Calculated properties

compound & space group & method & result \\
\hline
Ge$_{2}$Pt$_{3}$Si$_{2}$ & C2/m & r²SCAN & number of 3p electrons per silicon atom in filled states 2.6; mean energy of the filled silicon 3p states measured from the Fermi level -4.26 eV \\
NH$_{4}$(C$_{2}$HO$_{4}$)(C$_{2}$H$_{2}$O$_{4}$)·2H$_{2}$O & P$\bar{1}$ & r²SCAN+rVV10 & number of 2p electrons per nitrogen atom in filled states 4.2; occupied N 2p band center relative to the valence band maximum -6.50 eV \\
BaGa$_{12}$Zn$_{6}$ & R$\bar{3}$m & r²SCAN & number of 5p electrons per barium atom in filled states 5.9; mean energy of the filled barium 5p states measured from the Fermi level -14.15 eV; number of 3d electrons per zinc atom in filled states 9.9; mean energy of the filled zinc 3d states measured from the Fermi level -7.77 eV; number of 4s electrons per gallium atom in filled states 1.4; mean energy of the filled gallium 4s states measured from the Fermi level -5.87 eV \\
BaRu2Al9 & P6/mmm & r²SCAN & number of 5p electrons per barium atom in filled states 5.9; mean energy of the filled barium 5p states measured from the Fermi level -13.73 eV; number of 4d electrons per ruthenium atom in filled states 7.8; mean energy of the filled ruthenium 4d states measured from the Fermi level -2.73 eV; number of 3p electrons per aluminum atom in filled states 2.1; mean energy of the filled aluminum 3p states measured from the Fermi level -3.11 eV \\
NiCuIn4 & I4/mcm & r²SCAN & number of 3d electrons per nickel atom in filled states 9.0; mean energy of the filled nickel 3d states measured from the Fermi level -1.91 eV; number of 3d electrons per copper atom in filled states 9.7; mean energy of the filled copper 3d states measured from the Fermi level -3.50 eV; number of 5s electrons per indium atom in filled states 1.2; mean energy of the filled indium 5s states measured from the Fermi level -5.59 eV \\
MnO$_{13}$Pb$_{4}$Sb$_{3}$ & Cm & r²SCAN+U & number of 6s electrons per lead atom in filled states 1.8; occupied Pb 6s band center relative to the valence band maximum -6.24 eV; number of 6p electrons per lead atom in filled states 1.0; occupied Pb 6p band center relative to the valence band maximum -3.86 eV; number of 3d electrons per manganese atom in filled states 4.9; occupied Mn 3d band center relative to the valence band maximum -3.64 eV \\
Mn$_{2}$Ni & I4$_{1}$/amd & r²SCAN & number of 3d electrons per manganese atom in filled states 5.6; mean energy of the filled manganese 3d states measured from the Fermi level -3.39 eV; number of 3d electrons per nickel atom in filled states 8.9; mean energy of the filled nickel 3d states measured from the Fermi level -2.17 eV \\
Rb$_{2}$HPO$_{4}$·2H$_{2}$O & P2$_{1}$/c & r²SCAN & number of 2p electrons per oxygen atom in filled states 5.1; occupied O 2p band center relative to the valence band maximum -2.60 eV \\
BClCrF$_{4}$ & C2/m & r²SCAN+U+rVV10 & number of 3d electrons per chromium atom in filled states 4.4; occupied Cr 3d band center relative to the valence band maximum -1.12 eV; number of 2p electrons per boron atom in filled states 0.8; occupied B 2p band center relative to the valence band maximum -8.32 eV; number of 3p electrons per chlorine atom in filled states 5.5; occupied Cl 3p band center relative to the valence band maximum -3.08 eV \\
Al$_{11}$IrLa & C2/m & r²SCAN & number of 3p electrons per aluminum atom in filled states 2.1; mean energy of the filled aluminum 3p states measured from the Fermi level -4.35 eV \\
Ir$_{2}$Mg$_{2}$Zn & Immm & r²SCAN & number of 5d electrons per iridium atom in filled states 8.5; mean energy of the filled iridium 5d states measured from the Fermi level -2.58 eV; number of 3d electrons per zinc atom in filled states 9.9; mean energy of the filled zinc 3d states measured from the Fermi level -7.11 eV \\
AgAl$_{3}$Zn$_{3}$ & P6$_{3}$/m & r²SCAN & number of 4d electrons per silver atom in filled states 9.8; mean energy of the filled silver 4d states measured from the Fermi level -5.90 eV; number of 3d electrons per zinc atom in filled states 10; mean energy of the filled zinc 3d states measured from the Fermi level -8.05 eV; number of 3p electrons per aluminum atom in filled states 2.6; mean energy of the filled aluminum 3p states measured from the Fermi level -4.60 eV \\
CuPuSSe$_{2}$Tl & P2$_{1}$/m & r²SCAN+rVV10 & number of 6s electrons per thallium atom in filled states 1.9; mean energy of the filled thallium 6s states measured from the Fermi level -4.64 eV; number of 6p electrons per thallium atom in filled states 0.9; number of 3d electrons per copper atom in filled states 9.7; mean energy of the filled copper 3d states measured from the Fermi level -2.39 eV; number of 6d electrons per plutonium atom in filled states 2.3 \\
GaNi$_{8}$Sb$_{2}$ & C2/m & r²SCAN & number of 3d electrons per nickel atom in filled states 8.9; mean energy of the filled nickel 3d states measured from the Fermi level -1.80 eV; number of 4s electrons per gallium atom in filled states 1.3; mean energy of the filled gallium 4s states measured from the Fermi level -7.69 eV; number of 4p electrons per gallium atom in filled states 2.6; mean energy of the filled gallium 4p states measured from the Fermi level -4.01 eV \\
La3Pd2Zn4 & C2/m & r²SCAN & number of 5d electrons per lanthanum atom in filled states 2.5; mean energy of the filled lanthanum 5d states measured from the Fermi level -2.11 eV; number of 4f electrons per lanthanum atom in filled states 0.2; mean energy of the filled lanthanum 4f states measured from the Fermi level -1.58 eV; number of 4d electrons per palladium atom in filled states 9.3; mean energy of the filled palladium 4d states measured from the Fermi level -3.22 eV \\
Al$_{3}$GeLa$_{2}$Pd$_{4}$ & P$\bar{4}$m2 & r²SCAN & number of 5d electrons per lanthanum atom in filled states 2.1; mean energy of the filled lanthanum 5d states measured from the Fermi level -2.41 eV; number of 4f electrons per lanthanum atom in filled states 0.2; mean energy of the filled lanthanum 4f states measured from the Fermi level -1.91 eV; number of 4d electrons per palladium atom in filled states 9.3; mean energy of the filled palladium 4d states measured from the Fermi level -3.66 eV \\